First-principles data

| compound | space group | functional | result |
|---|---|---|---|
| DyScHg2 | Fm-3m | r2SCAN meta-GGA | unit-cell volume (16 atoms) 372.8 Å³; volume per atom 23.30 Å³ |
| Bi7O5F11 | C2 | HSEsol | unit-cell volume (Z = 2) 669.3 Å³ |
| HfZrN2 | P-6m2 | vdW-DF-C09 | unit-cell volume 46.87 Å³; number of atoms in the cell 4 |
| gamma-Fe2SiO4 | Fd-3m | PET-OMat-S (machine-learned potential) | unit-cell volume (56 atoms) 576.9 Å³ |
| Ca2AgAuO4 | C2/m | MACE-MPA-0 (machine-learned potential) | unit-cell volume 228.9 Å³; number of atoms in the cell 16; volume per atom 14.31 Å³ |
| AgNi2F7 | C2/c | PBE+U | unit-cell volume 503.6 Å³; number of formula units Z 4; volume per atom 12.59 Å³ |
| TaCo3 | R-3m | PET-OMat-S (machine-learned potential) | unit-cell volume (hexagonal axes, Z = 9) 432.2 Å³ |
| Pt7Ni | Fm-3m | GGA-PBEsol | unit-cell volume 466.0 Å³; number of atoms in the cell 32; volume per atom 14.56 Å³ |
| NiBeP | F-43m | r2SCAN meta-GGA | unit-cell volume (Z = 4) 134.8 Å³; volume per atom 11.23 Å³ |
| LaLu5N6 | C2/m | PET-MAD-S 1.6 (machine-learned potential) | unit-cell volume 334.7 Å³; number of atoms in the cell 24 |
| Pb2ScTaO6 | Pmm2 | MACE-MPA-0 (machine-learned potential) | unit-cell volume (Z = 1) 142.4 Å³; volume per atom 14.24 Å³ |
| ZrTa3Al2C2 | P3m1 | MACE-MPA-0 (machine-learned potential) | unit-cell volume 119.8 Å³; number of atoms in the cell 8 |